Simulation summary

r²SCAN+rVV10 with HSE06 band edges run on PtSTe/MoSSe bilayer (remark: this method failed a lab check: barrier for holes) finished: ΔEv (bottom layer relative to the top layer) = -0.577 eV